{"compound": "Cu2Au2Zn3", "space_group": "R-3m", "method": "r2SCAN", "partial DOS of Cu 3d states at EF per eV and Cu atom": 0.084, "partial DOS of Au 5d states at EF per eV and Au atom": 0.064, "partial DOS of Zn 3d states at EF per eV and Zn atom": 0.005}
{"compound": "Cu2Pd3O5", "space_group": "Cccm, #66", "system": "temperature: 300", "method": "Boltzmann equation in r²SCAN+U", "remark": "without scattering by spins", "average lattice thermal conductivity at room temperature (r2SCAN+U) [W/m-K]": 50.8, "κ_lat along the lowest-conductivity axis (T = 300 K, BTE, r²SCAN+U) [W/m-K]": 40.11, "lattice thermal conductivity anisotropy κ_max/κ_min at room temperature (r2SCAN+U, BTE)": 1.43}
{"compound": "r-BN", "method": "r²SCAN+rVV10", "K0 [GPa]": 146, "expt.": "bulk modulus = 33.4 GPa (rhombohedral, energy-dispersive XRD)"}
{"compound": "TaW3", "space_group": "Immm", "method": "EAM (force field)", "K0 [GPa]": 274}
{"compound": "Sm2ReO5", "space_group": "P4/n, #85", "method": "r2SCAN", "CBM effective mass [m₀]": 1.10}
{"compound": "anti-K2NiF4-type Ba4Bi2O", "method": "GW (G0W0 from r²SCAN)", "calculated band-gap energy [eV]": 1.38}
{"compound": "cubic SrTiO3", "space_group": "Pm-3m, #221", "method": "HSE06", "calculated band-gap energy [eV]": 3.34, "expt.": "band gap = 3.3 eV (cubic perovskite, indirect, approximate)"}
{"compound": "A15 Cr3Ge", "method": "r2SCAN", "remark": "without LO-TO splitting", "highest-frequency Γ mode without LO–TO splitting [cm⁻¹]": 330}
{"compound": "W3MoSe4S4", "space_group": "P-6m2, #187", "method": "r2SCAN", "electronic band gap at the r2SCAN level without SOC [eV]": 0.87}
{"compound": "LiCaCoH6", "space_group": "F-43m", "method": "HSE06", "calculated band-gap energy [eV]": 4.49}
{"compound": "Hf3Sn", "space_group": "P63/mmc, #194", "method": "r2SCAN", "remark": "without LO-TO splitting", "highest-frequency Γ mode without LO–TO splitting [cm⁻¹]": 162}
{"compound": "rock-salt SnTe", "space_group": "Fm-3m", "system": "Ta substituting for Sn, 1 in 16", "method": "mBEEF", "total spin magnetic moment of the cell [Bohr magnetons]": 3.001, "maximum atom-resolved spin moment [Bohr magnetons]": 1.709}